Simulation summary

A H interstitial (H(i)) in OsRuSi2 [P2_1, #4] was studied in DFT (r2SCAN), where its excess volume of the cell with one added H atom over the pristine cell equals 3.2 Å³ and its H-induced change in net cell magnetic moment (one atom added) equals 0.00 μ_B.

Within DFT (r2SCAN), a H interstitial (H(i)) in tetragonal yttrium disilicide is found to have an excess volume of the cell with one added H atom over the pristine cell of 2.2 Å³ and a H-induced change in net cell magnetic moment (one atom added) of 0.00 μ_B.